Computed values

According to r2SCAN with spin–orbit coupling, YMn6Co6 (Immm) has a BH_max limit of 183 kJ/m³ and a spin magnetization of 0.96 T.
According to r2SCAN with spin–orbit coupling, Pt₅MnMg₆ (Immm, No. 71) has a BH_max limit of 11 kJ/m³ and a spin magnetization of 0.23 T.